DFT results

When CsLiTcBr6 (P312) is calculated with r²SCAN+rVV10 shifted to the HSE06 gap, the onset of direct absorption at 1 per μm is 2.92 eV, the calculated onset above band gap is 0.03 eV, the onset of direct absorption at 10 per μm is 3.09 eV, the direct absorption at 589 nm is 0.00 per μm and the efficiency of an ideal solar cell 0.5 μm thick by direct absorption is 5.5 %. We ran r²SCAN+rVV10 shifted to the HSE06 gap on C$_{11}$H$_{16}$BNO$_4$ (P2$_1$) and found that its onset of direct absorption at 1 per μm is 5.36 eV, its calculated onset above band gap is 0.20 eV, its onset of direct absorption at 10 per μm is 5.40 eV, its direct absorption at 589 nm is 0.00 per μm and its efficiency of an ideal solar cell 0.5 μm thick by direct absorption is 0.0 %. We ran r²SCAN+U+rVV10 shifted to the HSE06 gap on MnRb$_2$CsBr$_5$ (I4/mcm) and found that its onset of direct absorption at 1 per μm is 5.03 eV, its calculated onset above band gap is 0.11 eV, its onset of direct absorption at 10 per μm is 5.24 eV, its direct absorption at 589 nm is 0.00 per μm and its efficiency of an ideal solar cell 0.5 μm thick by direct absorption is 0.0 %. We ran r²SCAN shifted to the HSE06 gap on K3TmSi2O7 (P63/mcm) (remark: 4f levels left out) and found that its onset of direct absorption at 1 per μm is 6.43 eV, its calculated onset above band gap is 1.03 eV, its onset of direct absorption at 10 per μm is 7.31 eV, its direct absorption at 589 nm is 0.00 per μm and its efficiency of an ideal solar cell 0.5 μm thick by direct absorption is 0.0 %. We ran r²SCAN+rVV10 shifted to the HSE06 gap on CH$_6$O$_8$P$_2$Pu (P2$_1$/c) and found that its onset of direct absorption at 1 per μm is 3.36 eV, its calculated onset above band gap is 0.05 eV, its onset of direct absorption at 10 per μm is 4.54 eV, its direct absorption at 589 nm is 0.00 per μm and its efficiency of an ideal solar cell 0.5 μm thick by direct absorption is 1.9 %. When C5H9NO2 (P212121) is calculated with r²SCAN+rVV10 shifted to the HSE06 gap, the onset of direct absorption at 1 per μm is 6.54 eV, the calculated onset above band gap is 0.17 eV, the onset of direct absorption at 10 per μm is 7.24 eV, the direct absorption at 589 nm is 0.00 per μm and the efficiency of an ideal solar cell 0.5 μm thick by direct absorption is 0.0 %. When Na$_2$IO$_4$H (Pmn2$_1$) is calculated with r²SCAN shifted to the HSE06 gap, the onset of direct absorption at 1 per μm is 5.02 eV, the calculated onset above band gap is 0.00 eV, the onset of direct absorption at 10 per μm is 5.11 eV, the direct absorption at 589 nm is 0.00 per μm and the efficiency of an ideal solar cell 0.5 μm thick by direct absorption is 0.0 %. We ran r²SCAN shifted to the HSE06 gap on Gd$_3$La$_{13}$O$_{24}$ (P1) and found that its onset of direct absorption at 1 per μm is 5.26 eV, its calculated onset above band gap is 0.21 eV, its onset of direct absorption at 10 per μm is 5.72 eV, its direct absorption at 589 nm is 0.00 per μm and its efficiency of an ideal solar cell 0.5 μm thick by direct absorption is 0.0 %. We ran r²SCAN shifted to the HSE06 gap + spin-orbit coupling on bismuth trifluoride (P6$_3$/mmc) and found that its onset of direct absorption at 1 per μm is 5.70 eV, its calculated onset above band gap is 0.01 eV, its onset of direct absorption at 10 per μm is 5.70 eV, its direct absorption at 589 nm is 0.00 per μm and its efficiency of an ideal solar cell 0.5 μm thick by direct absorption is 0.0 %. We ran r²SCAN shifted to the HSE06 gap on barium metatantalate (Pbam) and found that its onset of direct absorption at 1 per μm is 5.18 eV, its calculated onset above band gap is 0.71 eV, its onset of direct absorption at 10 per μm is 5.32 eV, its direct absorption at 589 nm is 0.00 per μm and its efficiency of an ideal solar cell 0.5 μm thick by direct absorption is 0.0 %. We ran r²SCAN shifted to the HSE06 gap on potassium Kurrol's salt (KPO3) (P21/c) and found that its onset of direct absorption at 1 per μm is 8.02 eV, its calculated onset above band gap is 1.01 eV, its onset of direct absorption at 10 per μm is 8.93 eV, its direct absorption at 589 nm is 0.00 per μm and its efficiency of an ideal solar cell 0.5 μm thick by direct absorption is 0.0 %. We ran r²SCAN+rVV10 shifted to the HSE06 gap on C$_8$H$_4$F$_3$N (P2$_1$/c) and found that its onset of direct absorption at 1 per μm is 4.78 eV, its calculated onset above band gap is 0.01 eV, its onset of direct absorption at 10 per μm is 4.86 eV, its direct absorption at 589 nm is 0.00 per μm and its efficiency of an ideal solar cell 0.5 μm thick by direct absorption is 0.0 %. We ran r²SCAN shifted to the HSE06 gap + spin-orbit coupling on InPbCl$_3$ (R$\bar{3}$) and found that its onset of direct absorption at 1 per μm is 2.83 eV, its calculated onset above band gap is 0.23 eV, its onset of direct absorption at 10 per μm is 2.93 eV, its direct absorption at 589 nm is 0.00 per μm and its efficiency of an ideal solar cell 0.5 μm thick by direct absorption is 6.0 %. We ran r²SCAN+U shifted to the HSE06 gap on Tl3Zn2MnF9 (P-3m1) and found that its onset of direct absorption at 1 per μm is 5.22 eV, its calculated onset above band gap is 0.60 eV, its onset of direct absorption at 10 per μm is 5.64 eV, its direct absorption at 589 nm is 0.00 per μm and its efficiency of an ideal solar cell 0.5 μm thick by direct absorption is 0.0 %. We ran r²SCAN shifted to the HSE06 gap on K$_2$ZnCr$_4$O$_{14}$·2H$_2$O (P$\bar{1}$) and found that its onset of direct absorption at 1 per μm is 4.19 eV, its calculated onset above band gap is 0.07 eV, its onset of direct absorption at 10 per μm is 4.27 eV, its direct absorption at 589 nm is 0.00 per μm and its efficiency of an ideal solar cell 0.5 μm thick by direct absorption is 0.0 %. When GdRbSe$_2$ (P6$_3$/mmc) is calculated with r²SCAN+rVV10 shifted to the HSE06 gap, the onset of direct absorption at 1 per μm is 3.12 eV, the calculated onset above band gap is 0.33 eV, the onset of direct absorption at 10 per μm is 3.44 eV, the direct absorption at 589 nm is 0.00 per μm and the efficiency of an ideal solar cell 0.5 μm thick by direct absorption is 4.2 %. We ran r²SCAN shifted to the HSE06 gap + spin-orbit coupling on barium bismuth titanate (I4/mmm) and found that its onset of direct absorption at 1 per μm is 3.56 eV, its calculated onset above band gap is 0.87 eV, its onset of direct absorption at 10 per μm is 3.96 eV, its direct absorption at 589 nm is 0.00 per μm and its efficiency of an ideal solar cell 0.5 μm thick by direct absorption is 1.3 %. We ran r²SCAN+U shifted to the HSE06 gap on CrNaAs$_2$O$_7$ (C2) and found that its onset of direct absorption at 1 per μm is 4.73 eV, its calculated onset above band gap is 0.16 eV, its onset of direct absorption at 10 per μm is 5.76 eV, its direct absorption at 589 nm is 0.00 per μm and its efficiency of an ideal solar cell 0.5 μm thick by direct absorption is 0.0 %. When VScLiF$_6$ (P4$_2$nm) is calculated with r²SCAN+U shifted to the HSE06 gap, the onset of direct absorption at 1 per μm is 3.92 eV, the calculated onset above band gap is 0.21 eV, the onset of direct absorption at 10 per μm is 3.97 eV, the direct absorption at 589 nm is 0.00 per μm and the efficiency of an ideal solar cell 0.5 μm thick by direct absorption is 0.1 %. When SnHfCl$_6$ (P$\bar{3}$1c) is calculated with r²SCAN+rVV10 shifted to the HSE06 gap, the onset of direct absorption at 1 per μm is 4.21 eV, the calculated onset above band gap is 0.04 eV, the onset of direct absorption at 10 per μm is 4.22 eV, the direct absorption at 589 nm is 0.00 per μm and the efficiency of an ideal solar cell 0.5 μm thick by direct absorption is 0.0 %. When C$_8$H$_{30}$N$_4$O$_{24}$Sc$_2$ (P$\bar{1}$) is calculated with r²SCAN+rVV10 shifted to the HSE06 gap, the onset of direct absorption at 1 per μm is 5.68 eV, the calculated onset above band gap is 0.45 eV, the onset of direct absorption at 10 per μm is 6.61 eV, the direct absorption at 589 nm is 0.00 per μm and the efficiency of an ideal solar cell 0.5 μm thick by direct absorption is 0.0 %. When manganese molybdate (Cmcm) is calculated with r²SCAN+U shifted to the HSE06 gap, the onset of direct absorption at 1 per μm is 3.94 eV, the calculated onset above band gap is 0.11 eV, the onset of direct absorption at 10 per μm is 4.01 eV, the direct absorption at 589 nm is 0.00 per μm and the efficiency of an ideal solar cell 0.5 μm thick by direct absorption is 0.1 %. When AcBiPa2O8 (Pmmm) is calculated with r²SCAN shifted to the HSE06 gap, the onset of direct absorption at 1 per μm is 3.73 eV, the calculated onset above band gap is 0.53 eV, the onset of direct absorption at 10 per μm is 4.24 eV, the direct absorption at 589 nm is 0.00 per μm and the efficiency of an ideal solar cell 0.5 μm thick by direct absorption is 0.9 %. When C$_{15}$H$_{12}$N$_2$O$_2$ (P2$_1$) is calculated with r²SCAN+rVV10 shifted to the HSE06 gap, the onset of direct absorption at 1 per μm is 3.66 eV, the calculated onset above band gap is 0.13 eV, the onset of direct absorption at 10 per μm is 3.66 eV, the direct absorption at 589 nm is 0.00 per μm and the efficiency of an ideal solar cell 0.5 μm thick by direct absorption is 0.7 %.